Calculated properties

Within r2SCAN meta-GGA, HfZr8 [P6/mmm] is found to have a DOS at E_F of 0.78 per eV per atom.
HfZrFe2 [P4/mmm] was studied in r2SCAN meta-GGA, where its DOS at E_F equals 0.37 per eV per atom.